Calculated properties

We ran r2SCAN shifted to the HSE06 gap on CoCr2Se4 [No. 227] and found that its n∞ is 3.19, its ion-clamped dielectric constant is 10.2, its 589 nm refractive index is 3.04, its lowest photon energy with direct absorption coefficient α_dir ≥ 1 μm⁻¹ is 1.80 eV, its calculated offset of the absorption onset above the band gap is 0.72 eV and its lowest photon energy with direct absorption coefficient α_dir ≥ 10 μm⁻¹ is 1.84 eV. When NaTlSrCl6 [No. 163] is calculated with r2SCAN+rVV10 shifted to the HSE06 gap, the n∞ is 1.78, the ion-clamped dielectric constant is 3.18, the 589 nm refractive index is 1.83, the Δn(λ → ∞) is 0.014, the optical birefringence at 589 nm is 0.011 and the νd is 21. We ran r2SCAN+rVV10 shifted to the HSE06 gap on ScSBr [Pmmn] and found that its n∞ is 2.28, its ion-clamped dielectric constant is 5.19, its 589 nm refractive index is 2.42, its Δn(λ → ∞) is 0.151, its optical birefringence at 589 nm is 0.221 and its νd is 12. We ran r2SCAN+rVV10 shifted to the HSE06 gap on KCaBeBr5 [No. 15] and found that its n∞ is 1.73, its ion-clamped dielectric constant is 3.00, its 589 nm refractive index is 1.76, its Δn(λ → ∞) is 0.013, its optical birefringence at 589 nm is 0.014 and its νd is 37. We ran r2SCAN+rVV10 shifted to the HSE06 gap on K2ZnS2 [No. 72] and found that its n∞ is 1.95, its ion-clamped dielectric constant is 3.82, its 589 nm refractive index is 2.02, its Δn(λ → ∞) is 0.068, its optical birefringence at 589 nm is 0.076 and its νd is 20. We ran r2SCAN shifted to the HSE06 gap+SOC on FrBe2F5 [C2] and found that its n∞ is 1.42, its ion-clamped dielectric constant is 2.00, its 589 nm refractive index is 1.42, its Δn(λ → ∞) is 0.001, its optical birefringence at 589 nm is 0.001 and its νd is 98. When Ba5Y2Al2ZrO13 [No. 194] is calculated with r2SCAN shifted to the HSE06 gap, the n∞ is 1.86, the ion-clamped dielectric constant is 3.46, the 589 nm refractive index is 1.89, the Δn(λ → ∞) is 0.030, the optical birefringence at 589 nm is 0.033 and the νd is 38. We ran r2SCAN+rVV10 shifted to the HSE06 gap on K2Ca2BiSb [No. 99] and found that its n∞ is 2.55, its ion-clamped dielectric constant is 6.50, its 589 nm refractive index is 3.24, its Δn(λ → ∞) is 0.038, its optical birefringence at 589 nm is 0.104 and its lowest photon energy with direct absorption coefficient α_dir ≥ 1 μm⁻¹ is 2.01 eV. We ran r2SCAN shifted to the HSE06 gap on KHClF [Ima2] and found that its n∞ is 1.50, its ion-clamped dielectric constant is 2.24, its 589 nm refractive index is 1.51, its Δn(λ → ∞) is 0.048, its optical birefringence at 589 nm is 0.049 and its νd is 59. We ran r2SCAN+rVV10 shifted to the HSE06 gap on guanine (C5H5N5O) [No. 14] and found that its n∞ is 1.83, its ion-clamped dielectric constant is 3.34, its 589 nm refractive index is 1.88, its Δn(λ → ∞) is 0.092, its optical birefringence at 589 nm is 0.087 and its νd is 21. When BaHgPdF6 [No. 5] is calculated with r2SCAN shifted to the HSE06 gap, the n∞ is 1.73, the ion-clamped dielectric constant is 3.00, the 589 nm refractive index is 1.77, the Δn(λ → ∞) is 0.096, the optical birefringence at 589 nm is 0.123 and the νd is 25. We ran r2SCAN+rVV10 shifted to the HSE06 gap on La6PtCl11 [No. 12] and found that its n∞ is 2.65, its ion-clamped dielectric constant is 7.00, its 589 nm refractive index is 2.17, its Δn(λ → ∞) is 0.422, its optical birefringence at 589 nm is 0.802 and its lowest photon energy with direct absorption coefficient α_dir ≥ 1 μm⁻¹ is 1.03 eV.